Calculated properties

* rhombohedral BaMnC$_2$O$_6$ (space group No. 167): r2SCAN formation energy -2.08 eV/atom
* L12 Ir$_3$Ta (space group No. 221): LDA formation energy -0.68 eV/atom